{"formula": "orthorhombic MgNiCu4", "sg": "Cmmm, No. 65", "xc": "r²SCAN", "net magnetization [Bohr magnetons per atom]": 0.00}